First-principles data

At the DFT (r2SCAN) level, CeCo4In (R3m, rhombohedral) shows a unit-cell volume (hexagonal axes, Z = 3) of 274.5 Å³.
According to DFT (LDA), ordered Ca2Zn0.5Cd0.5As2 (Cm, monoclinic) has a unit-cell volume of 458.9 Å³, a number of atoms in the cell of 20 and a volume per atom of 22.95 Å³.
At the r2SCANh level, Li3Cu2O4 (C2/m, monoclinic) shows a unit-cell volume (Z = 2) of 171.5 Å³.
At the OFR2 level, magnesium silicide (Mg2Si) (Fm-3m, cubic) shows a unit-cell volume (Z = 4) of 250.4 Å³.
According to PBEsol+D3, LiSb3O4Br2 (Amm2, orthorhombic) has a unit-cell volume of 340.3 Å³, a number of atoms in the cell of 20 and a volume per atom of 17.01 Å³.
According to MS-B86bl, CsCO (I4/mmm) has a unit-cell volume of 282.3 Å³, a number of atoms in the cell of 12 and a volume per atom of 23.53 Å³.
According to DFT (PBEsol), InGa2SbN4 (R3m, rhombohedral) has a unit-cell volume (hexagonal axes, 24 atoms) of 330.8 Å³.
According to r2SCAN+SOC, Hf4Nb3 (I4/mmm, tetragonal) has a unit-cell volume of 284.4 Å³ and a number of formula units Z of 2.
At the DFT (r2SCAN) level, VCrFeSi (F-43m, cubic) shows a unit-cell volume (16 atoms) of 181.6 Å³.
According to DFT (r2SCAN), SrCaZnTeO6 (Cm, monoclinic) has a unit-cell volume of 244.5 Å³ and a number of atoms in the cell of 20.
According to MS-PBEl, BaMg3 (Pmmm, orthorhombic) has a unit-cell volume of 126.8 Å³ and a number of formula units Z of 1.
At the DFT (r2SCAN) level, ordered PbZr0.4Ti0.6O3 (Cm, monoclinic) shows a unit-cell volume of 675.5 Å³, a number of atoms in the cell of 50 and a volume per atom of 13.51 Å³.
At the PBE+D3(BJ) level, Bi2ScSbSe2Te4 (Pm, monoclinic) shows a unit-cell volume (Z = 1) of 302.3 Å³ and a volume per atom of 30.23 Å³.
At the DFT (r2SCAN) level, Co2Pt4AuPd (P4mm, tetragonal) shows a unit-cell volume (8 atoms) of 116.7 Å³.
At the DFT (PBEsol) level, SiGe11 (C222, orthorhombic) shows a unit-cell volume of 544.9 Å³ and a number of formula units Z of 2.
At the DFT (r2SCAN) level, Y6C2TeSe3 (C2/m, monoclinic) shows a unit-cell volume of 540.2 Å³, a number of formula units Z of 2 and a volume per atom of 22.51 Å³.
According to DFT (PBEsol), ZrTaCo4 (F-43m) has a unit-cell volume (Z = 4) of 303.7 Å³.
At the r2SCAN+U level, cesium dimolybdate (Cs2Mo2O7) (C2/c, monoclinic) shows a unit-cell volume (Z = 4) of 968.4 Å³.
According to DFT (PBEsol), Al2Ga3As5 (Imm2, orthorhombic) has a unit-cell volume of 455.8 Å³ and a number of formula units Z of 2.
According to DFT (PBEsol), Zr2Co2Ag (Immm, orthorhombic) has a unit-cell volume of 159.5 Å³, a number of formula units Z of 2 and a volume per atom of 15.95 Å³.
According to DFT (LDA), NaBrCl2 (R-3m) has a unit-cell volume (hexagonal axes) of 285.6 Å³ and a number of formula units Z of 3.
At the DFT (r2SCAN) level, VTaGe (P-62m, hexagonal) shows a unit-cell volume of 138.5 Å³ and a number of atoms in the cell of 9.
According to DFT (r2SCAN), Na3V4O12 (P1, triclinic) has a unit-cell volume (Z = 1) of 238.6 Å³ and a volume per atom of 12.56 Å³.
According to DFT (r2SCAN), K3MgP (P4/nmm, tetragonal) has a unit-cell volume (10 atoms) of 430.5 Å³.
At the r2SCAN+rVV10 level, BiSbTeSe2 (R3m, rhombohedral) shows a unit-cell volume (hexagonal axes, Z = 3) of 449.7 Å³ and a volume per atom of 29.98 Å³.
At the DFT (r2SCAN) level, Sn5Ge2Pb3 (R3m, rhombohedral) shows a unit-cell volume (hexagonal axes) of 1044 Å³ and a number of formula units Z of 3.
According to DFT (r2SCAN), Ni2RhB (Cmcm, orthorhombic) has a unit-cell volume of 160.8 Å³ and a number of atoms in the cell of 16.
According to vdW-DF2, Ir2NbGe2 (I4/mmm, tetragonal) has a unit-cell volume (Z = 2) of 179.1 Å³.
According to DFT (LDA), rock-salt PbTe (Fm-3m) has a unit-cell volume of 257.8 Å³, a number of formula units Z of 4 and a volume per atom of 32.23 Å³.
At the MACE-MPA-0 (machine-learned potential) level, AlBN2 (R3m) shows a unit-cell volume (hexagonal axes) of 99.68 Å³ and a number of formula units Z of 3.
According to DFT (r2SCAN), V2W9Sn (I4/mmm, tetragonal) has a unit-cell volume of 777.6 Å³ and a number of formula units Z of 4.
At the DFT (r2SCAN) level, lead metavanadate (PbV2O6) (R3, rhombohedral) shows a unit-cell volume (hexagonal axes, Z = 3) of 368.8 Å³.